DFT results

DFT-r2SCAN run on fluorite-type PtSn2 (space group Fm-3m) finished: cell volume V (12 atoms) = 272.0 Å³
DFT-PBEsol run on zinc-blende InSb finished: conventional cell volume (8 atoms) = 276.3 Å³, volume per atom = 34.53 Å³
DFT-HSE06 run on zinc beryllium selenide (Zn3Be2Se5) (space group C2, monoclinic) finished: cell volume (Z = 2) = 409.8 Å³
PET-OMat-S (machine-learned potential) run on Ti2VSi2Ge (space group Cmmm, orthorhombic) finished: volume of the conventional unit cell (12 atoms) = 175.3 Å³
DFT-PBEsol run on RbOH·2H2O (space group I4mm, tetragonal) finished: conventional cell volume (18 atoms) = 172.3 Å³
DFT-PBEsol run on Hf2Si2TeS (space group P4mm) finished: volume of the unit cell = 111.7 Å³, number of formula units Z = 1
DFT-HSE06 run on barium gallium aluminum germanide (Ba2Ga3Al4Ge) (space group P-4m2, tetragonal) finished: volume of the conventional unit cell = 227.8 Å³, number of formula units Z = 1
MACE-MPA-0 (machine-learned potential) run on lithium gallium oxide (LiGaO2) (space group P4_12_12, tetragonal) finished: conventional cell volume (Z = 4) = 187.5 Å³, volume per atom = 11.72 Å³
r2SCAN+rVV10 run on ordered W0.5Mo0.5SeS (space group P-6m2, hexagonal) finished: unit-cell volume = 117.4 Å³, number of atoms in the cell = 6
PBEsol+D3(BJ) run on BaZrSb2O8 (space group P-3m1, trigonal) finished: cell volume V (12 atoms) = 208.4 Å³
r2SCAN+rVV10 run on Zr8C4N3 (space group C2/m, monoclinic) finished: unit cell volume = 402.0 Å³, number of formula units Z = 2, volume per atom = 13.40 Å³
DFT-PBE run on Pt2GeSi (space group P4/mmm, tetragonal) finished: volume of the unit cell = 63.72 Å³, number of formula units Z = 1
DFT-PBE run on Ba3SrO2I4 (space group Cm) finished: unit-cell volume = 732.7 Å³, number of formula units Z = 2
DFT-r2SCAN run on Zr2AgB3 (space group R-3m) finished: unit cell volume (hexagonal axes, 36 atoms) = 458.3 Å³
DFT-r2SCAN run on La9BiP6S2 (space group P2/m, monoclinic) finished: unit cell volume = 1017 Å³, number of atoms in the cell = 36
MACE-MPA-0 (machine-learned potential) run on CoSbS (space group P2_1/c, monoclinic) finished: unit-cell volume (Z = 4) = 202.1 Å³
DFT-r2SCAN run on A15 V3Al (remark: doubtful) finished: unit cell volume (8 atoms) = 109.6 Å³
DFT-r2SCAN run on intermetallic Mg4AgZn2 (space group R-3m, rhombohedral) finished: volume of the unit cell (hexagonal axes) = 407.6 Å³, number of formula units Z = 3
HSE06+D3 run on hafnium molybdenum oxide (HfMoO5) (space group Pnma, orthorhombic) finished: unit cell volume (28 atoms) = 523.3 Å³, volume per atom = 18.69 Å³
DFT-r2SCAN run on NaLi2In3Rh4F24 (space group R-3, rhombohedral) finished: conventional cell volume (hexagonal axes) = 1287 Å³, number of atoms in the cell = 102, volume per atom = 12.62 Å³
r2SCAN+U run on cobalt manganese fluoride (CoMnF6) (space group P2/c, monoclinic) finished: cell volume V = 194.7 Å³, number of formula units Z = 2
DFT-PBEsol run on ordered RuAl2.25In0.75 (space group P2/m, monoclinic) finished: unit cell volume (16 atoms) = 289.8 Å³
DFT-r2SCAN run on 1T-RhTe2 (space group P-3m1, trigonal) finished: cell volume V = 74.16 Å³, number of atoms in the cell = 3
MACE-MPA-0 (machine-learned potential) run on Au3Si (space group P63/mmc) finished: conventional cell volume (8 atoms) = 140.9 Å³, volume per atom = 17.61 Å³
DFT-r2SCAN run on scandium zirconium nitride (Sc2Zr7N10) (space group P6_3/mmc, hexagonal) finished: unit-cell volume = 461.7 Å³, number of formula units Z = 2, volume per atom = 12.15 Å³
PBE+D3(BJ) run on W3S5Se (space group Cm, monoclinic) finished: cell volume (Z = 2) = 321.1 Å³
DFT-HSE06 run on Ba8Zr3Sb4O24 (space group P-3m1, trigonal) finished: unit cell volume = 565.5 Å³, number of atoms in the cell = 39
DFT-r2SCAN run on AuCu3-type YIn3 (space group Pm-3m) finished: unit cell volume = 98.51 Å³, number of atoms in the cell = 4
r2SCAN+rVV10 run on Ag2In2TeSe3 (space group C2, monoclinic) finished: unit cell volume = 463.5 Å³, number of formula units Z = 2
DFT-PBEsol run on Nb2V3Fe (space group R-3m) finished: unit cell volume (hexagonal axes, Z = 3) = 255.6 Å³
DFT-PBEsol run on intermetallic ZnAl2 (space group P-3m1, trigonal) (remark: doubtful: the k-mesh, or the interpolation on it, may be too coarse) finished: volume of the unit cell = 46.85 Å³, number of formula units Z = 1
DFT-r2SCAN run on beta-Li3TaO4 finished: volume of the unit cell (Z = 8) = 595.2 Å³, volume per atom = 9.300 Å³